First-principles data

## inverse Heusler Mn2NiGa (F-43m)
r2SCAN with spin–orbit coupling results
orbital moment μL of Ni for spins parallel to the a axis: 0.006 μB

## TaNb2B6 (#191)
r2SCAN+rVV10 results
density ρ: 8.70 g/cm^3
decomposition energy ΔEd (compound minus competing phases): 19 meV/atom
atomisation energy per atom: 7.38 eV/atom
DOS(EF): 0.32 per eV per atom

## GdYS2F2 (#99)
r²SCAN results
formation energy relative to the convex hull: 2 meV/atom
atomisation energy per atom: 5.96 eV/atom
density ρ: 5.83 g/cm^3

## K2Mg2PBi (P4mm)
GGA-PBEsol results
remark: doubtful
orientationally averaged electronic relative permittivity εr,∞: 8.528
κl,avg (300 K): 1.947 W/(m K)
in-plane (⊥ c) lattice thermal conductivity at room temperature: 2.433 W/(m K)
lattice thermal conductivity in the c direction at room temperature: 0.975 W/(m K)
isotropic average of the lattice thermal conductivity tensor at room temperature in the absence of isotopic disorder: 1.960 W/(m K)
static refractive index n(0) averaged over directions: 2.920

## HfZrGeO6 (#156)
MACE-MPA-0 (machine-learned potential) results
lowest zone-centre optic mode frequency (negative when imaginary): -108.7 cm⁻¹

## MgHf3N4 (#221)
PET-MAD-S 1.6 (machine-learned potential) results
bulk modulus B: 244 GPa

## cubic DyH2(111)/hexagonal GaN(0001)A interface
r2SCAN+rVV10 results
remark: this method failed a lab check: work of separation
interface separation energy: 2.76 J m⁻²

## MgO–ZnO–Ga2O3–HfO2 glass (32.8 mol% MgO, 32.8 mol% ZnO, 13 mol% Ga2O3, 21.5 mol% HfO2)
r2SCAN+rVV10 results
remark: a learned potential made the glass; this method failed its lab check; its conductivities tend to be low
AF thermal conductivity at 600 K: 0.931 W/(m K)

## MgCd5ZnTe7 (#160), substitutional S impurity at the Te site (STe) (site 5 of 7), 1 in 21
r²SCAN results
substitution energy: -0.54 eV

## NaFe2Mo3O12 (#2)
r2SCAN+U results
average partial charge on sodium by Bader partitioning: 0.91 e
average partial charge on iron by Bader partitioning: 1.81 e
average partial charge on molybdenum by Bader partitioning: 2.78 e
average partial charge on oxygen by Bader partitioning: -1.07 e

## Na2PdS2 (#36)
r²SCAN results
max. EO coefficient rij: 3.44 pm/V
(n³r)_max: 62.4 pm/V
max. EO figure of merit n³r/εr (εr parallel to the field): 4.42 pm/V

## Ca2Ni4InSb3 (#115)
r²SCAN results
unsigned quadrupole coupling constant (QCC) of In: 176 MHz
highest In NQR frequency: 29.3 MHz